Task: estimate the HSE06+BSE result for IrZnNaH6 in F-43m, No. 216.
Answer: energy of the first bright exciton 4.242 eV and n at 589 nm including e–h interaction 2.522